{"compound": "cubic Sc₄Rh₇As₆", "space_group": "Im3̄m", "method": "r2SCAN", "photon-energy span of the hyperbolic band [eV]": 0.00, "chroma C*": 3, "CIE L*": 76, "CIELAB a*": 0.00, "b*": 3, "minimum plasma frequency over polarization directions [eV]": 2.88}